BaMoN3 (space group C2/m) was studied in r2SCAN, where its electron Fröhlich parameter αe equals 2.48, its polaron binding energy E_pol (electron) equals 111 meV, its valence-band Fröhlich constant equals 1.77, its binding energy of the hole polaron equals 83 meV and its average ħω_LO equals 46 meV.